Simulation summary

Calculations on a (0001)-oriented A-gadolinium oxide surface (top layer O, then Gd) with DFT (r2SCAN) yield a calculated energy gap at the surface of 4.34 eV. With r²SCAN+rVV10, we obtain for a (10-2)-oriented monoclinic tin(II) monofluorophosphate surface (space group No. 14) (top layer F (out of OF), then O (out of OF) and O) a calculated energy gap at the surface of 3.68 eV. Calculations on a (12-1)-oriented monoclinic barium bromosilicate surface (space group No. 15) (top layer Si, then BaOBr2) with r²SCAN+rVV10 yield a calculated energy gap at the surface of 3.74 eV. With DFT (r2SCAN), we obtain for a (100)-oriented monoclinic Ca4GeN4 surface (space group No. 14) (top layer Ca, then N) a calculated energy gap at the surface of 1.28 eV.